[DFT-r2SCAN] Ti5TaC4 (space group C2/m): states at the Fermi level = 0.40 per eV per atom
[DFT-r2SCAN] Pd13Tl9 (space group P-3m1): states at the Fermi level = 0.30 per eV per atom